Computed values

Q: What does DFT-PBEsol give for orthorhombic LaLu2TaO7 [No. 63]?
A: The volume of the conventional unit cell is 580.4 Å³ and the number of atoms in the cell is 44.

Q: What does AM05 give for orthorhombic TaRuCoAl [No. 47]?
A: The cell volume V is 54.35 Å³ and the number of formula units Z is 1.

Q: What does r2SCAN+D3(BJ) give for In3GaTe2Se2 [P3m1]?
A: The unit cell volume (8 atoms) is 251.4 Å³ and the volume per atom is 31.42 Å³.

Task: estimate the DFT-PBE result for tetragonal ZrTaC2 [No. 123].
Answer: cell volume V (4 atoms) 48.00 Å³

Q: What does r2SCAN+U+rVV10 give for monoclinic FeNbO2F4 [No. 5]?
A: The cell volume V (Z = 20) is 2104 Å³.

Task: estimate the r2SCAN+rVV10 result for triclinic PbNb(BF4)F6 [No. 1].
Answer: unit cell volume (13 atoms) 178.8 Å³

Task: estimate the DFT (r2SCAN) result for orthorhombic La4O3Br4 [No. 25].
Answer: volume of the unit cell (11 atoms) 257.9 Å³ and volume per atom 23.45 Å³

Q: What does PET-OMat-S (machine-learned potential) give for rhombohedral SrNiSb2O6 [No. 146]?
A: The unit-cell volume (hexagonal axes, 30 atoms) is 446.5 Å³.

Q: What does DFT (r2SCAN) give for CsCl-type MgRh [No. 221]?
A: The unit cell volume (2 atoms) is 29.62 Å³ and the volume per atom is 14.81 Å³.

Q: What does MACE-MPA-0 (machine-learned potential) give for orthorhombic LaMnCoP2 [No. 22]?
A: The volume of the unit cell is 944.5 Å³ and the number of formula units Z is 12.

Q: What does r2SCAN+rVV10 give for triclinic Zr2Te3F2 [No. 2]?
A: The cell volume (70 atoms) is 1744 Å³.

Task: estimate the MACE-MPA-0 (machine-learned potential) result for B2 PdAl [No. 221].
Answer: cell volume 28.71 Å³ and number of formula units Z 1

Task: estimate the DFT (r2SCAN) result for rhombohedral Sc6(CN2)3N4 [No. 166].
Answer: conventional cell volume (hexagonal axes) 2734 Å³ and number of atoms in the cell 228

Task: estimate the MACE-MPA-0 (machine-learned potential) result for cubic LiPd2Sn [No. 225].
Answer: unit cell volume 255.8 Å³ and number of formula units Z 4

Q: What does r2SCAN+SOC give for PtPd6Au2 [C2/m]?
A: The conventional cell volume (Z = 2) is 278.4 Å³.

Q: What does DFT-PBE give for tetragonal KCuSn3 [No. 107]?
A: The volume of the unit cell is 272.4 Å³ and the number of formula units Z is 2.

Q: What does optB88-vdW give for orthorhombic CsKS [No. 62]?
A: The unit cell volume (Z = 4) is 415.3 Å³ and the volume per atom is 34.60 Å³.

Q: What does DFT (r2SCAN) give for rhombohedral Sn5C [No. 166]?
A: The unit cell volume (hexagonal axes) is 4679 Å³ and the number of formula units Z is 24.

Task: estimate the SevenNet-l3i5 (machine-learned potential) result for orthorhombic NbNiSi3 [No. 65].
Answer: volume of the unit cell 284.8 Å³ and number of formula units Z 4

Task: estimate the r2SCAN+U result for triclinic GdTi(BO3)2 [No. 2].
Answer: conventional cell volume (10 atoms) 108.6 Å³

Task: estimate the DFT-PBEsol result for Zr4Ti3N7 [C2/m].
Answer: unit cell volume (28 atoms) 301.9 Å³

Q: What does PET-OMat-S (machine-learned potential) give for MnFe2Al [I4/mmm]?
A: The unit cell volume is 91.73 Å³ and the number of atoms in the cell is 8.

Task: estimate the DFT (r2SCAN) result for CaCuSbSe3 [P21/m].
Answer: volume of the conventional unit cell 291.7 Å³ and number of atoms in the cell 12

Q: What does DFT-PBE give for B20 MnSi [No. 198]?
A: The volume of the conventional unit cell (Z = 4) is 92.86 Å³ and the volume per atom is 11.61 Å³.

Q: What does DFT-PBEsol give for LaAcAg2As4 [Cm]?
A: The unit cell volume is 362.1 Å³, the number of formula units Z is 2 and the volume per atom is 22.63 Å³.

Task: estimate the r2SCAN+SOC result for Y2ZrZn [P4mm].
Answer: unit cell volume (Z = 1) 102.1 Å³ and volume per atom 25.52 Å³

Q: What does PET-MAD-S 1.6 (machine-learned potential) give for hexagonal Pb3Si3N8 [No. 174]?
A: The unit cell volume (14 atoms) is 194.1 Å³.

Task: estimate the DFT (r2SCAN) result for trigonal SrCa3Al3Si5 [No. 156].
Answer: cell volume V (Z = 1) 269.9 Å³ and volume per atom 22.49 Å³

Q: What does MACE-MPA-0 (machine-learned potential) give for Ga3AlAs3Sb [P3m1]?
A: The unit cell volume is 202.2 Å³ and the number of formula units Z is 1.

Q: What does PET-MAD-S 1.6 (machine-learned potential) give for rhombohedral Cd4Se3Te [No. 166]?
A: The unit-cell volume (hexagonal axes) is 580.8 Å³ and the number of formula units Z is 3.

Task: estimate the DFT-PBEsol result for trigonal In4B2As5Sb [No. 156].
Answer: conventional cell volume 289.3 Å³ and number of formula units Z 1

Task: estimate the DFT (r2SCAN) result for triclinic Zn2Ga5Al2 [No. 2].
Answer: unit cell volume (Z = 1) 157.0 Å³